Within DFT-r2SCAN, ScRu in contact with In2AsP(110) is found to have an interfacial energy per unit area (γ_int) of -0.62 J m⁻².